Computed values

r2SCAN gives HfIrPtZn (space group I-4m2) a modulus of rigidity (G) of 84.6 GPa, an elastic modulus of 225 GPa, a Poisson ratio of 0.33, a density of 16.7 g cm⁻³, a bulk modulus −V(∂P/∂V) of 216 GPa and a Ranganathan–Ostoja-Starzewski anisotropy index of 0.90.